Calculated properties

ScPtAl in Pnma by DFT (r2SCAN) → mean formation energy of a set of vacancies 1.94 eV
Ta2FeOsAl2 in P2_1/m by DFT (r2SCAN) → mean formation energy of a set of vacancies 2.53 eV
Sr3Ni4Ge4 in Immm by DFT (r2SCAN) → mean formation energy of a set of vacancies 1.32 eV
NiIr3Si2 in P-4m2 by DFT (r2SCAN) → mean formation energy of a set of vacancies 2.28 eV
V5Si3 in I4/mcm by DFT-PBEsol → mean formation energy of a set of vacancies 2.45 eV
SrMg8Zn4 in I4/mmm by DFT (r2SCAN) → mean formation energy of a set of vacancies 1.04 eV
GdZn in Pm-3m by DFT (r2SCAN) → mean formation energy of a set of vacancies 1.45 eV
Sc5Pt2Sb in I4/mcm by DFT-PBEsol → mean formation energy of a set of vacancies 1.57 eV